Simulation summary

## Co7Ag [Fm-3m], on the lattice of Rh7Ag
HSE06 results
electronic density of states near the Fermi level (within about 0.2 eV): 0.258 states/eV per atom
spin polarization around the Fermi energy: -4.55 %
highest spin magnetic moment among all atomic sites: 2.244 μB

## As3 F4 O4 Sb1 [#1]
r2SCAN+D3(BJ) results
lowest zone-center optical phonon frequency (negative if imaginary): 52.75 cm-1